Calculated properties

According to PBEsol, BeCdGeSO3 (space group P1) has a mean electronic dielectric constant ε∞ of 4.496 and a long-wavelength refractive index n∞ averaged over polarisation directions of 2.120.

At the vdW-DF3-opt1 level, cubic Li-Mg-Pt-Pb compound LiMgPtPb (space group F-43m) shows an average DOS within approximately ±0.2 eV of the Fermi level of 0.265 states/eV per atom and an average electron speed at the Fermi level of 9.591 10⁵ m/s.

According to PBEsol, Pd7Se2 (space group P21/c) has a superconducting pairing gap of 0.028 meV, a London length λL of 99 nm, a coherence length ξ of 1400 nm, a phonon-enhanced Sommerfeld coefficient of 14 mJ/(K² mol of formula units), a spin-summed density of states at the Fermi energy of 0.47 per eV per atom and a Drude plasma energy of 2.4 eV.

At the r2SCAN level, the Ti/GaN(000-1) interface shows a γ_int of -5.62 J/m^2.

At the r2SCAN+rVV10 shifted to the HSE06 gap level, rhombohedral Na2Hf(OH)6 (space group R-3) shows a long-wavelength limit of the optical refractive index n∞ of 1.60, an ε_inf of 2.57, a refractive index at 589 nm of 1.62, a long-wavelength birefringence of 0.016, a 589 nm birefringence of 0.012 and a Vd of 57.

According to r2SCAN+rVV10, In2SnSe4 (space group Pnma) has a formation enthalpy of -0.6 eV/atom.

At the HSE06 level, Rb2Cu2Cl5 (space group Pnma) (remark: the magnetic order is undecided) shows a magnetic moment per atom of 0.1 Bohr magnetons per atom.

At the r2SCAN + SOC level, p-type transport in tetragonal copper gold gallium sulfide CuAuGa2S4 (space group I-4) (remark: The undoped crystal's own electrons and holes change the coefficient by 10 μV/K or more up to 10¹⁹ per cm³ at 900 K, and the second set's often at heavier doping and lower temperature too. Those values hang on the gap, and on giving electrons and holes the same relaxation time. r2SCAN usually makes a gap too narrow. HSE06 gives these bands a gap of 1.59 eV) shows a thermoelectric power at room temperature and a carrier density of 1e+18 cm⁻³ of 537 μV K⁻¹, a thermoelectric power at room temperature and a carrier density of 1e+19 cm⁻³ of 345 μV K⁻¹, a thermoelectric power at room temperature and a carrier density of 1e+20 cm⁻³ of 183 μV K⁻¹ and a thermoelectric power at room temperature and a carrier density of 1e+21 cm⁻³ of 78 μV K⁻¹.